Calculated properties

Compound & Symmetry & Method & Remark & Result \\
\hline
MgAu2SnTe4 & I-4 & DFT (PBEsol) & doubtful: two programs disagree under PBEsol & volume of the conventional unit cell (Z = 2) 516.0 Å³ \\
MoTiAl2 & P4/mmm & TM & - & cell volume (4 atoms) 61.13 Å³ \\